Calculated properties

* GeSi₄H₂Br (C2/m): r2SCAN+rVV10 conventional cell volume (Z = 4) 662.1 Å³
* IrCsS₂ (R3̄m): GGA-PBEsol volume of the unit cell (hexagonal axes, 12 atoms) 259.0 Å³
* SnZrScC (P6₃mc): PET-OMAD-S (machine-learned potential) unit cell volume 141.2 Å³, number of atoms in the cell 8
* Sr4PtO6 (R-3c): r2SCAN+rVV10 conventional cell volume (hexagonal axes, 66 atoms) 968.2 Å³
* Ca7Ru3 (P63mc): GGA-PBEsol volume of the conventional unit cell 513.4 Å³, number of formula units Z 2, volume per atom 25.67 Å³
* CuBa₂TeO₆ (I4/mmm): GGA-PBEsol unit cell volume 266.4 Å³, number of atoms in the cell 20
* Al₆Ga₂Mn (P6̄2m): r²SCAN volume of the conventional unit cell 138.4 Å³, number of atoms in the cell 9, volume per atom 15.38 Å³
* ZrTe (P4/nmm): LDA volume of the conventional unit cell (4 atoms) 93.36 Å³